First-principles data

Calculations on Hf2W2C3 (C2/m, no. 12) with r²SCAN yield a plasma frequency of 4.23 eV, a rms Fermi velocity of 4.94 ×10⁵ m/s, a resistivity times mean free path of 14.6 ×10⁻¹⁶ Ω m², a lowest plasma frequency of 3.70 eV, a highest plasma frequency of 4.79 eV and a resistivity times mean free path along best axis of 11.7 ×10⁻¹⁶ Ω m².

Calculations on Sc3RhIn2GaGe2 (Amm2, no. 38) with r²SCAN yield a plasma frequency of 2.67 eV, a rms Fermi velocity of 4.10 ×10⁵ m/s, a resistivity times mean free path of 29.4 ×10⁻¹⁶ Ω m², a lowest plasma frequency of 2.65 eV, a highest plasma frequency of 2.69 eV and a resistivity times mean free path along best axis of 24.8 ×10⁻¹⁶ Ω m².

Calculations on Nb2Mn3Fe (C2) with r²SCAN yield a plasma frequency of 1.75 eV, a rms Fermi velocity of 1.36 ×10⁵ m/s, a resistivity times mean free path of 24.2 ×10⁻¹⁶ Ω m², a lowest plasma frequency of 1.49 eV, a highest plasma frequency of 1.92 eV and a resistivity times mean free path along best axis of 21.4 ×10⁻¹⁶ Ω m².

Calculations on LaNi2B2C (I4/mmm, no. 139) with r²SCAN yield a plasma frequency of 4.53 eV, a rms Fermi velocity of 5.07 ×10⁵ m/s, a resistivity times mean free path of 12.4 ×10⁻¹⁶ Ω m², a lowest plasma frequency of 3.79 eV, a highest plasma frequency of 4.87 eV and a resistivity times mean free path along best axis of 10.4 ×10⁻¹⁶ Ω m².

Calculations on Y3Mg2Ni2 (Cmmm, no. 65) with r²SCAN yield a plasma frequency of 2.89 eV, a rms Fermi velocity of 3.58 ×10⁵ m/s, a resistivity times mean free path of 23.7 ×10⁻¹⁶ Ω m², a lowest plasma frequency of 2.28 eV, a highest plasma frequency of 3.25 eV and a resistivity times mean free path along best axis of 18.8 ×10⁻¹⁶ Ω m².

With r²SCAN, we obtain for Ba2PdGa10 (I4/mmm) a plasma frequency of 4.15 eV, a rms Fermi velocity of 6.73 ×10⁵ m/s, a resistivity times mean free path of 20.4 ×10⁻¹⁶ Ω m², a lowest plasma frequency of 2.57 eV, a highest plasma frequency of 4.75 eV and a resistivity times mean free path along best axis of 16.1 ×10⁻¹⁶ Ω m².

Calculations on GaSn4 (C2/m, no. 12) with r²SCAN yield a plasma frequency of 7.11 eV, a rms Fermi velocity of 10.2 ×10⁵ m/s, a resistivity times mean free path of 10.5 ×10⁻¹⁶ Ω m², a lowest plasma frequency of 6.26 eV, a highest plasma frequency of 7.71 eV and a resistivity times mean free path along best axis of 9.05 ×10⁻¹⁶ Ω m².

With r²SCAN, we obtain for Ba2Ni2Ga3 (C2/m, no. 12) a plasma frequency of 3.24 eV, a rms Fermi velocity of 3.86 ×10⁵ m/s, a resistivity times mean free path of 20.0 ×10⁻¹⁶ Ω m², a lowest plasma frequency of 2.72 eV, a highest plasma frequency of 3.97 eV and a resistivity times mean free path along best axis of 14.9 ×10⁻¹⁶ Ω m².

With r²SCAN+rVV10, we obtain for Hf3CBi2 (Immm, no. 71) a plasma frequency of 4.06 eV, a rms Fermi velocity of 5.32 ×10⁵ m/s, a resistivity times mean free path of 17.3 ×10⁻¹⁶ Ω m², a lowest plasma frequency of 2.19 eV, a highest plasma frequency of 5.64 eV and a resistivity times mean free path along best axis of 9.23 ×10⁻¹⁶ Ω m².

Calculations on LaY2Ga (P4/mmm) with r²SCAN yield a plasma frequency of 3.40 eV, a rms Fermi velocity of 4.88 ×10⁵ m/s, a resistivity times mean free path of 22.8 ×10⁻¹⁶ Ω m², a lowest plasma frequency of 1.28 eV, a highest plasma frequency of 4.07 eV and a resistivity times mean free path along best axis of 16.2 ×10⁻¹⁶ Ω m².

Calculations on ordered LiMg0.5Zn0.5PdGa (P-4m2, no. 115) with r²SCAN yield a plasma frequency of 7.47 eV, a rms Fermi velocity of 10.5 ×10⁵ m/s, a resistivity times mean free path of 9.48 ×10⁻¹⁶ Ω m², a lowest plasma frequency of 6.93 eV, a highest plasma frequency of 7.73 eV and a resistivity times mean free path along best axis of 8.88 ×10⁻¹⁶ Ω m².

With r²SCAN, we obtain for La2Ga2Si (C2/m, no. 12) a plasma frequency of 2.71 eV, a rms Fermi velocity of 3.41 ×10⁵ m/s, a resistivity times mean free path of 24.5 ×10⁻¹⁶ Ω m², a lowest plasma frequency of 2.50 eV, a highest plasma frequency of 3.00 eV and a resistivity times mean free path along best axis of 19.5 ×10⁻¹⁶ Ω m².

With r²SCAN+rVV10, we obtain for Ba2AgGaN (P2_1/m, no. 11) a plasma frequency of 2.65 eV, a rms Fermi velocity of 4.27 ×10⁵ m/s, a resistivity times mean free path of 33.3 ×10⁻¹⁶ Ω m², a lowest plasma frequency of 1.41 eV, a highest plasma frequency of 3.72 eV and a resistivity times mean free path along best axis of 20.8 ×10⁻¹⁶ Ω m².

With r²SCAN, we obtain for BaSn (Cmcm, no. 63) a plasma frequency of 1.67 eV, a rms Fermi velocity of 4.15 ×10⁵ m/s, a resistivity times mean free path of 81.3 ×10⁻¹⁶ Ω m², a lowest plasma frequency of 0.79 eV, a highest plasma frequency of 2.23 eV and a resistivity times mean free path along best axis of 49.9 ×10⁻¹⁶ Ω m².

With r²SCAN, we obtain for Ba3Pd2Zn4 (C2/m, no. 12) a plasma frequency of 3.16 eV, a rms Fermi velocity of 4.11 ×10⁵ m/s, a resistivity times mean free path of 22.5 ×10⁻¹⁶ Ω m², a lowest plasma frequency of 2.29 eV, a highest plasma frequency of 3.76 eV and a resistivity times mean free path along best axis of 17.9 ×10⁻¹⁶ Ω m².

Calculations on Y2MgPt4Ga3 (P-4m2, no. 115) with r²SCAN yield a plasma frequency of 4.39 eV, a rms Fermi velocity of 5.87 ×10⁵ m/s, a resistivity times mean free path of 15.3 ×10⁻¹⁶ Ω m², a lowest plasma frequency of 3.80 eV, a highest plasma frequency of 4.66 eV and a resistivity times mean free path along best axis of 13.2 ×10⁻¹⁶ Ω m².

Calculations on NbWAl6 (P4/mmm, no. 123) with r²SCAN yield a plasma frequency of 3.15 eV, a rms Fermi velocity of 3.81 ×10⁵ m/s, a resistivity times mean free path of 20.4 ×10⁻¹⁶ Ω m², a lowest plasma frequency of 2.94 eV, a highest plasma frequency of 3.25 eV and a resistivity times mean free path along best axis of 18.5 ×10⁻¹⁶ Ω m².

Calculations on SrAl2Sn2 (P-3m1, no. 164) with r²SCAN yield a plasma frequency of 1.80 eV, a rms Fermi velocity of 5.14 ×10⁵ m/s, a resistivity times mean free path of 83.6 ×10⁻¹⁶ Ω m², a lowest plasma frequency of 1.20 eV, a highest plasma frequency of 2.04 eV and a resistivity times mean free path along best axis of 68.1 ×10⁻¹⁶ Ω m².

Calculations on Y4P2Te (R-3m, no. 166) with r²SCAN+rVV10 yield a plasma frequency of 2.44 eV, a rms Fermi velocity of 3.94 ×10⁵ m/s, a resistivity times mean free path of 34.2 ×10⁻¹⁶ Ω m², a lowest plasma frequency of 1.30 eV, a highest plasma frequency of 2.84 eV and a resistivity times mean free path along best axis of 25.2 ×10⁻¹⁶ Ω m².

With r²SCAN, we obtain for PdSi2P3 (Imm2, no. 44) a plasma frequency of 2.13 eV, a rms Fermi velocity of 5.17 ×10⁵ m/s, a resistivity times mean free path of 57.2 ×10⁻¹⁶ Ω m², a lowest plasma frequency of 0.63 eV, a highest plasma frequency of 3.55 eV and a resistivity times mean free path along best axis of 20.7 ×10⁻¹⁶ Ω m².

Calculations on SrEuCu2Sn4 (Amm2) with r²SCAN yield a plasma frequency of 3.61 eV, a rms Fermi velocity of 5.68 ×10⁵ m/s, a resistivity times mean free path of 23.5 ×10⁻¹⁶ Ω m², a lowest plasma frequency of 2.08 eV, a highest plasma frequency of 4.18 eV and a resistivity times mean free path along best axis of 18.2 ×10⁻¹⁶ Ω m².

With r²SCAN, we obtain for Ca3Mg3Zn (P21/m) a plasma frequency of 3.27 eV, a rms Fermi velocity of 4.66 ×10⁵ m/s, a resistivity times mean free path of 22.9 ×10⁻¹⁶ Ω m², a lowest plasma frequency of 2.48 eV, a highest plasma frequency of 4.31 eV and a resistivity times mean free path along best axis of 14.0 ×10⁻¹⁶ Ω m².

Calculations on Ti2TaPd3 (Cmmm, no. 65) with r²SCAN yield a plasma frequency of 4.44 eV, a rms Fermi velocity of 3.79 ×10⁵ m/s, a resistivity times mean free path of 10.5 ×10⁻¹⁶ Ω m², a lowest plasma frequency of 3.58 eV, a highest plasma frequency of 5.58 eV and a resistivity times mean free path along best axis of 7.38 ×10⁻¹⁶ Ω m².

Calculations on Sc2Pt3AuSi4 (P-4m2, no. 115) with r²SCAN yield a plasma frequency of 5.03 eV, a rms Fermi velocity of 6.71 ×10⁵ m/s, a resistivity times mean free path of 13.4 ×10⁻¹⁶ Ω m², a lowest plasma frequency of 4.09 eV, a highest plasma frequency of 5.44 eV and a resistivity times mean free path along best axis of 11.5 ×10⁻¹⁶ Ω m².